First-principles data

monoclinic Mg$_{8}$RhAu$_{2}$ (C2/m) was studied in DFT (r2SCAN), where its formation energy relative to the convex hull equals 36 meV/atom, its E$_{coh}$ equals 2.76 eV/atom, its electronic density of states at the Fermi level N(E$_{F}$) equals 0.35 per eV per atom, its unrenormalized Sommerfeld coefficient γ$_{0}$ equals 9.0 mJ/(mol K²), its density ρ equals 5.50 g cm⁻³ and its heat of formation with spin-orbit effects included equals -0.407 eV/atom. tetragonal Pd$_{15}$PtSn$_{4}$ (P4/mmm) was studied in DFT (r2SCAN), where its formation energy relative to the convex hull equals 14 meV/atom, its E$_{coh}$ equals 4.41 eV/atom, its electronic density of states at the Fermi level N(E$_{F}$) equals 0.36 per eV per atom, its unrenormalized Sommerfeld coefficient γ$_{0}$ equals 17.0 mJ/(mol K²), its density ρ equals 11.91 g cm⁻³ and its heat of formation with spin-orbit effects included equals -0.393 eV/atom. Within DFT (PBEsol), orthorhombic Y$_{2}$S$_{2}$Se (Immm) is found to have a lowest optical-branch frequency at the BZ center (negative for an imaginary mode) of 57.10 cm⁻¹, an orientationally averaged electronic relative permittivity ε$_{r}$,∞ of 6.593, a coefficient of linear expansion at 300 K averaged over the three principal axes of 6.899 ppm/°C, a mode-averaged Grüneisen parameter at T = 300 K of 0.726, a molar heat capacity at constant pressure and 300 K of 116.85 J/(mol K) and a 298.15 K entropy of 167.90 J/(mol K). Within PBEsol+DMFT, the (11-20) surface of BaPdAs (P-6m2) (10.8 Å film) is found to have an electronic specific-heat coefficient γ of 5.250 mJ/(mol K²). Within r2SCAN+rVV10, LaY3As4 (Cmmm) is found to have a formation energy relative to the convex hull of 18 meV/atom, an E$_{coh}$ of 5.50 eV/atom, an electronic density of states at the Fermi level N(E$_{F}$) of 0.07 per eV per atom, an unrenormalized Sommerfeld coefficient γ$_{0}$ of 1.36 mJ/(mol K²) and a density ρ of 5.70 g cm⁻³. Within r2SCAN+rVV10, melt-quenched amorphous SiO$_{2}$-B$_{2}$O$_{3}$-La$_{2}$O$_{3}$ (molar ratio 72.6:14.6:12.7) (remark: a learned potential made the glass) is found to have a vibrational entropy at 300 K of 1.95 k_B per atom and a zero-point vibrational energy (ZPVE) of 99.7 meV/atom. monoclinic HfZr$_{3}$N (Cm) was studied in DFT (r2SCAN), where its formation energy relative to the convex hull equals 45 meV/atom, its E$_{coh}$ equals 6.44 eV/atom, its electronic density of states at the Fermi level N(E$_{F}$) equals 0.41 per eV per atom, its unrenormalized Sommerfeld coefficient γ$_{0}$ equals 4.80 mJ/(mol K²), its density ρ equals 8.00 g cm⁻³ and its heat of formation with spin-orbit effects included equals -0.797 eV/atom. monoclinic Mn$_{2}$(SO$_{4}$)(OH)$_{2}$ (C2/c) was studied in r2SCAN+U, where its Cv (T = 50 K) equals 31 J/(mol K), its Cv (T = 100 K) equals 76 J/(mol K), its Cv (T = 200 K) equals 135 J/(mol K), its Cv (T = 298 K) equals 172 J/(mol K), its Cv (T = 600 K) equals 224 J/(mol K) and its Cv (T = 1000 K) equals 246 J/(mol K). TiW7 (P4/mmm) was studied in PBEsol+DMFT, where its electronic specific-heat coefficient γ equals 6.912 mJ/(mol K²). tetragonal ordered Zr$_{0.5}$Ti$_{1.5}$Pd (P4mm) was studied in DFT (r2SCAN), where its formation energy relative to the convex hull equals 14 meV/atom, its E$_{coh}$ equals 5.11 eV/atom, its electronic density of states at the Fermi level N(E$_{F}$) equals 0.73 per eV per atom, its unrenormalized Sommerfeld coefficient γ$_{0}$ equals 5.16 mJ/(mol K²) and its density ρ equals 7.30 g cm⁻³. rhombohedral Y$_{2}$IrNi$_{3}$ (R-3m) was studied in PBEsol+DMFT, where its electronic specific-heat coefficient γ equals 21.474 mJ/(mol K²). Within DFT (r2SCAN), orthorhombic CoAl$_{3}$ (Cmcm) is found to have a lowest optical-branch frequency at the BZ center (negative for an imaginary mode) of 163.5 cm⁻¹, a coefficient of linear expansion at 300 K averaged over the three principal axes of 12.33 ppm/°C, a mode-averaged Grüneisen parameter at T = 300 K of 1.824, a molar heat capacity at constant pressure and 300 K of 90.44 J/(mol K) and a 298.15 K entropy of 95.68 J/(mol K). Within DFT (r2SCAN), rhombohedral CuAgAu$_{4}$Zn$_{2}$ (R-3m) is found to have a formation energy relative to the convex hull of 23 meV/atom, an E$_{coh}$ of 3.06 eV/atom, an electronic density of states at the Fermi level N(E$_{F}$) of 0.25 per eV per atom, an unrenormalized Sommerfeld coefficient γ$_{0}$ of 4.72 mJ/(mol K²), a density ρ of 14.3 g cm⁻³ and a heat of formation with spin-orbit effects included of -0.138 eV/atom. Within DFT (r2SCAN), tetragonal La$_{2}$Pd$_{4}$AuP$_{3}$ (P-4m2) is found to have a formation energy relative to the convex hull of 133 meV/atom, an E$_{coh}$ of 4.72 eV/atom, an electronic density of states at the Fermi level N(E$_{F}$) of 0.49 per eV per atom, an unrenormalized Sommerfeld coefficient γ$_{0}$ of 11.5 mJ/(mol K²), a density ρ of 8.83 g cm⁻³ and a heat of formation with spin-orbit effects included of -0.936 eV/atom. Within DFT (r2SCAN), PdGa3 (Pnma) is found to have a formation energy relative to the convex hull of 58 meV/atom, an E$_{coh}$ of 3.44 eV/atom, an electronic density of states at the Fermi level N(E$_{F}$) of 0.29 per eV per atom, an unrenormalized Sommerfeld coefficient γ$_{0}$ of 2.76 mJ/(mol K²) and a density ρ of 7.91 g cm⁻³. Within r2SCAN+rVV10, hexagonal BaAgP (P6$_{3}$/mmc) is found to have a Cv (T = 50 K) of 33.3 J/(mol K), a Cv (T = 100 K) of 55.5 J/(mol K), a Cv (T = 200 K) of 68.4 J/(mol K), a Cv (T = 298 K) of 71.7 J/(mol K), a Cv (T = 600 K) of 74.1 J/(mol K) and a Cv (T = 1000 K) of 74.4 J/(mol K). trigonal LaMgPd$_{2}$P$_{2}$ (P-3m1) was studied in DFT (r2SCAN), where its formation energy relative to the convex hull equals 35 meV/atom, its E$_{coh}$ equals 4.50 eV/atom, its electronic density of states at the Fermi level N(E$_{F}$) equals 0.35 per eV per atom, its unrenormalized Sommerfeld coefficient γ$_{0}$ equals 4.98 mJ/(mol K²) and its density ρ equals 6.57 g cm⁻³. monoclinic BaTi$_{12}$S$_{16}$ (Cm) was studied in DFT (r2SCAN), where its formation energy relative to the convex hull equals 0.0 meV/atom, its E$_{coh}$ equals 5.37 eV/atom, its electronic density of states at the Fermi level N(E$_{F}$) equals 0.46 per eV per atom, its unrenormalized Sommerfeld coefficient γ$_{0}$ equals 31.6 mJ/(mol K²) and its density ρ equals 3.83 g cm⁻³. Cr2GeVSe6 (R3) was studied in DFT (r2SCAN), where its formation energy relative to the convex hull equals 101 meV/atom, its E$_{coh}$ equals 3.72 eV/atom, its electronic density of states at the Fermi level N(E$_{F}$) equals 0.41 per eV per atom, its unrenormalized Sommerfeld coefficient γ$_{0}$ equals 9.6 mJ/(mol K²) and its density ρ equals 5.60 g cm⁻³. Within r2SCAN+rVV10, harmonic, monoclinic RbSc$_{13}$Ti$_{6}$S$_{32}$ (P2/m) is found to have a band-edge frequency ratio f$_{upper}$/f$_{lower}$ of the first phononic bandgap calculated with r2SCAN (1 if no gap exists) of 1, an E$_{ZPE}$ (r2SCAN) of 43.0 meV/atom and a r2SCAN vibrational entropy at 298 K of 1362 J/(mol K). Within DFT (r2SCAN), orthorhombic Na$_{2}$Li$_{2}$B$_{2}$O$_{5}$ (Cmcm) is found to have a S$_{vib}$ at 50 K of 9 J/(mol K), a S$_{vib}$ at 100 K of 41 J/(mol K), a S$_{vib}$ at 200 K of 113 J/(mol K), a S$_{vib}$ at 298 K of 177 J/(mol K), a S$_{vib}$ at 600 K of 323 J/(mol K) and a S$_{vib}$ at 1000 K of 450 J/(mol K). tetragonal Sr$_{2}$PdPt$_{4}$Sn$_{3}$ (P-4m2) was studied in DFT (r2SCAN), where its formation energy relative to the convex hull equals 65 meV/atom, its E$_{coh}$ equals 4.78 eV/atom, its electronic density of states at the Fermi level N(E$_{F}$) equals 0.50 per eV per atom, its unrenormalized Sommerfeld coefficient γ$_{0}$ equals 11.7 mJ/(mol K²), its density ρ equals 10.62 g cm⁻³ and its heat of formation with spin-orbit effects included equals -0.735 eV/atom. Within DFT (r2SCAN), BaIrIn4 (Pmma) is found to have a formation energy relative to the convex hull of 2 meV/atom, an E$_{coh}$ of 3.61 eV/atom, an electronic density of states at the Fermi level N(E$_{F}$) of 0.29 per eV per atom, an unrenormalized Sommerfeld coefficient γ$_{0}$ of 4.14 mJ/(mol K²), a density ρ of 8.52 g cm⁻³ and a heat of formation with spin-orbit effects included of -0.481 eV/atom. cubic HfZr$_{3}$O (Pm-3m) was studied in DFT (PBEsol), where its lowest optical-branch frequency at the BZ center (negative for an imaginary mode) equals 139.9 cm⁻¹, its coefficient of linear expansion at 300 K averaged over the three principal axes equals 6.745 ppm/°C, its mode-averaged Grüneisen parameter at T = 300 K equals 1.349, its molar heat capacity at constant pressure and 300 K equals 115.70 J/(mol K) and its 298.15 K entropy equals 159.45 J/(mol K). Within PBEsol+DMFT, Ni4AgCu (Amm2) is found to have an electronic specific-heat coefficient γ of 105.78 mJ/(mol K²). Within PBEsol+DMFT, cubic ordered V$_{6}$MoSi$_{0.5}$Ge$_{0.5}$ (Fm-3) is found to have an electronic specific-heat coefficient γ of 16.640 mJ/(mol K²). Within PBEsol+DMFT, VRuIrGa (F-43m) (at 4.5 GPa) is found to have an electronic specific-heat coefficient γ of 18.968 mJ/(mol K²). Within DFT (r2SCAN), Gd3Ni13B2 (P6/mmm) is found to have a formation energy relative to the convex hull of 3 meV/atom, an E$_{coh}$ of 5.10 eV/atom, an electronic density of states at the Fermi level N(E$_{F}$) of 0.54 per eV per atom, an unrenormalized Sommerfeld coefficient γ$_{0}$ of 22.9 mJ/(mol K²) and a density ρ of 9.17 g cm⁻³. Within DFT (r2SCAN), tetragonal NbSiAs (P4/nmm) is found to have a formation energy relative to the convex hull of 0.0 meV/atom, an E$_{coh}$ of 5.30 eV/atom, an electronic density of states at the Fermi level N(E$_{F}$) of 0.17 per eV per atom, an unrenormalized Sommerfeld coefficient γ$_{0}$ of 1.23 mJ/(mol K²) and a density ρ of 6.69 g cm⁻³. SrRh2(SeO3)4 (P2/m) was studied in DFT (r2SCAN), where its Cv (T = 50 K) equals 65 J/(mol K), its Cv (T = 100 K) equals 160 J/(mol K), its Cv (T = 200 K) equals 285 J/(mol K), its Cv (T = 298 K) equals 355 J/(mol K), its Cv (T = 600 K) equals 435 J/(mol K) and its Cv (T = 1000 K) equals 460 J/(mol K). Ag8In (I4/mmm) was studied in DFT (r2SCAN), where its formation energy relative to the convex hull equals 8 meV/atom, its E$_{coh}$ equals 2.84 eV/atom, its electronic density of states at the Fermi level N(E$_{F}$) equals 0.27 per eV per atom, its unrenormalized Sommerfeld coefficient γ$_{0}$ equals 5.76 mJ/(mol K²) and its density ρ equals 10.16 g cm⁻³. Within DFT (r2SCAN), Ni3Pd2Se8 (C2/m) is found to have a formation energy relative to the convex hull of 68 meV/atom, an E$_{coh}$ of 3.54 eV/atom, an electronic density of states at the Fermi level N(E$_{F}$) of 0.48 per eV per atom, an unrenormalized Sommerfeld coefficient γ$_{0}$ of 14.8 mJ/(mol K²) and a density ρ of 6.85 g cm⁻³.